Computed values

V8O9 (space group P-1) was studied in HSE06, where its cell volume V equals 172.0 Å³ and its number of formula units Z equals 1. Within PET-OMAD-S (machine-learned potential), TiV2MoN2 (space group Imm2) is found to have a cell volume V of 133.5 Å³ and a number of atoms in the cell of 12.